PtMn6Si(20-21) slab [P-6m2, No. 187] by r²SCAN => specific surface energy 1.55 J/m²
RuLaGe3(100) slab [I4mm, No. 107], 6.6 Å film by optB88-vdW (remark: doubtful: it includes the strain energy of another functional's geometry) => specific surface energy 1.16 J/m²
La3SrO4Se3(010) slab [Amm2, No. 38], La3SrO4Se3 termination above La3SrO4Se3 by r²SCAN => specific surface energy 0.84 J/m²
defect chalcopyrite CdGa2S4 [I-4], (211) surface by r2SCAN+rVV10 => specific surface energy 0.72 J/m²
ScAgBa2O4(110) slab [P4/mmm, No. 123] by r²SCAN (remark: may be polar) => specific surface energy 1.76 J/m²
indium(II) telluride-I(321) slab by RPBE => specific surface energy 0.07 J/m²
TiNdGe(001) slab [P4/nmm, No. 129] by r²SCAN => specific surface energy 0.59 J/m²
tetragonal strontium tungsten oxide(101) slab, 4.9 Å film by GGA-PBEsol => specific surface energy 0.48 J/m²
Al5As3Sb2 [Cm], (010) surface, 6.2 Å film by HSE06 => specific surface energy 0.74 J/m²
BiAg5Pd6(010) slab [Cmmm, No. 65], 18.7 Å film by r²SCAN => specific surface energy 1.27 J/m²
GeSbSe [C2/m], (100) surface by r2SCAN+rVV10 => specific surface energy 0.19 J/m²
Sc2TeSe2(010) slab [Immm, No. 71] by r2SCAN+rVV10 => specific surface energy 0.48 J/m²
Ga2Au2Ba(100) slab [I4/mmm, No. 139], 9.1 Å film by HSE06 (remark: doubtful: it includes the strain energy of another functional's geometry) => specific surface energy 0.77 J/m²
cobalt disilicide(001) slab [Cmce, No. 64], half a plane of Si termination above Si by r²SCAN => specific surface energy 2.39 J/m²
Ga9Ru5Sm2(111) slab [I4/mmm, No. 139] by r²SCAN => specific surface energy 1.65 J/m²
MoAlSi [P3212], (11-20) surface by r²SCAN => specific surface energy 2.26 J/m²
dialuminum tritelluride(010) slab [Cc, No. 9] by r²SCAN (remark: perhaps lowered by a distortion) => specific surface energy 0.38 J/m²
YbGaAlSe2S2 [P4], (110) surface by r²SCAN => specific surface energy 0.44 J/m²
Sb(N3)3 [P-1], (1-10) surface by r2SCAN+rVV10 => specific surface energy 0.18 J/m²
Fe3Ag [Pm-3m], (111) surface by r²SCAN => specific surface energy 1.75 J/m²
ordered InAs0.25P0.75(124) slab [Amm2, No. 38] by r2SCAN+rVV10 => specific surface energy 0.80 J/m²
Hf2Zr2N3 [C2/m], (201) surface by r²SCAN => specific surface energy 1.92 J/m²
Ge5Te6 [C2/m], (100) surface by r2SCAN+D4 => specific surface energy 0.33 J/m²
CuHfNS [R-3m], (11-20) surface, 7.2 Å film by GGA-PBEsol => specific surface energy 1.18 J/m²